Calculated properties

formula & symmetry & case & functional & remark & result \\
\hline
LiBaAlF$_{6}$ & P$\bar{3}$1c, no. 163 & - & r2SCAN & - & ΔE$_{f}$ -3.85 eV per atom \\
KScCu$_{2}$Sn$_{2}$ & R$\bar{3}$m, no. 166 & - & r2SCAN & - & ΔE$_{f}$ -0.31 eV per atom \\
2H-molybdenum diselenide & - & neutral vacancy on the molybdenum sublattice (V$_{\mathrm{Mo}}$), 24-atom cell, Mo-rich & MACE-MPA-0+D3(BJ) (machine-learned potential) & - & energy of formation 3.91 eV \\
LiFe$_{2}$OCl$_{5}$ & Cm, no. 8 & - & r²SCAN+U+rVV10 & - & ΔE$_{f}$ -1.32 eV per atom \\
Mg$_{2}$Co$_{5}$SiB$_{2}$ & P4/mbm, no. 127 & - & r2SCAN & - & fully quasi-harmonic mean linear thermal expansivity at T = 300 K computed with r2SCAN 9.0 ppm/°C; fraction of the positive thermal expansion cancelled by negative-Grüneisen phonons at 300 K (r2SCAN) 0.0 % \\
ScOsSi & P$\bar{6}$2m, no. 189 & - & PBE & - & crystallographic density D$_{x}$ 9.41 g/cm³; energy above the lowest-energy combination of other phases -94 meV atom⁻¹; cohesive energy 6.51 eV per atom; Fermi-level density of states 0.26 per eV per atom \\
molybdenum phosphide (MoP) & P$\bar{6}$m2, no. 187 & - & PBE & - & ρλ figure of merit for basal-plane transport 12.83 10⁻¹⁶ Ω m²; ρλ along the c-axis 9.065 10⁻¹⁶ Ω m² \\
ThBi$_{2}$ & P4/nmm, no. 129 & - & r2SCAN & - & incompressibility 69 GPa \\
Mn$_{2}$Rh & Pnma, no. 62 & - & r2SCAN & - & net spin moment 0.00 Bohr magnetons per atom \\
Ba$_{2}$BiAt & P6$_{3}$/mmc, no. 194 & - & the RPA on the volume (on PBEsol's orbitals) & - & RPA atomic volume 47.04 Å3/atom \\
NaCuMn2O6 & Cmcm & - & r²SCAN+rVV10 & - & shear modulus 42 GPa; elastic modulus (E) 107 GPa \\
CsRbSn$_{2}$O$_{3}$ & R$\bar{3}$m, no. 166 & start: HSE06 & GW (G₀W₀@HSE06) & - & calculated band gap E$_{g}$ 2.67 eV \\
TmMgZn$_{2}$ & Fm$\bar{3}$m, no. 225 & - & PBEsol, at 300 K with vibrations & - & PBEsol volume at 300 K including vibrational effects 18.77 Å3/atom \\
Zr$_{2}$IBr$_{3}$ & Pm, no. 6 & - & r²SCAN+rVV10 & - & crystallographic density D$_{x}$ 5.61 g/cm³; energy above the lowest-energy combination of other phases 36 meV atom⁻¹; cohesive energy 4.34 eV per atom \\
LaNi$_{4}$Si & Cmmm, no. 65 & double counting: fixed, kelvin: 600 & PBEsol+DMFT at 600 K with a fixed double counting, paramagnetic & - & DMFT spectral gap in the paramagnetic state 0.0 eV; ratio of the DMFT effective mass to the band mass 1.3; coefficient of the T-linear electronic heat capacity per formula unit in DMFT 11.8 mJ/(mol K²); largest persistent on-site moment along one axis in the paramagnetic DMFT solution 0.1 μB; largest instantaneous local magnetic moment along one axis from DMFT 1.01 μB \\
ReC$_{2}$ & P6$_{3}$/mmc, no. 194 & - & r2SCAN & - & cell volume per atom 9.7 Å3/atom \\
InC$_{2}$O$_{4}$Br$_{3}$ & C2/m, no. 12 & - & r²SCAN+rVV10 & - & ΔE$_{f}$ -1.14 eV per atom \\
Ba$_{6}$CdSn$_{3}$Nb$_{2}$O$_{18}$ & P$\bar{3}$m1, no. 164 & - & r2SCAN & - & net spin moment 0.00 Bohr magnetons per atom \\
Mn$_{3}$Fe$_{2}$F$_{12}$ & P2/c, no. 13 & - & r²SCAN+U & - & net spin moment 0.29 Bohr magnetons per atom \\
CuAuH$_{2}$S$_{2}$ & P2/c, no. 13 & - & DD-r²SCANH with spin-orbit coupling & - & difference between the lowest direct and fundamental band gaps (E$_{dir}$ − E$_{g}$) in DD-r2SCANH 0.58 eV \\
LaZrSbO6 & P312 & - & PBE & - & crystallographic density D$_{x}$ 5.57 g/cm³; energy above the lowest-energy combination of other phases 38 meV atom⁻¹; cohesive energy 6.20 eV per atom \\
Ta$_{3}$VO$_{10}$ & Pm, no. 6 & -0.75% biaxial strain in the (100) plane & r2SCAN & - & calculated band gap E$_{g}$ 1.91 eV \\
Ba$_{2}$Bi$_{2}$O$_{2}$S$_{3}$ & C2/m, no. 12 & - & r2SCAN & without LO-TO splitting & ω$_{max}$(Γ) 568 cm⁻¹ \\
CsLiBrCl & P4/nmm, no. 129 & - & PBEsol, at 300 K with vibrations & - & PBEsol volume at 300 K including vibrational effects 31.49 Å3/atom \\